According to r²SCAN+rVV10, Al-site As in alpha-titanium aluminium carbide 312 (site fraction 1/8) has a substitution energy of -0.91 eV.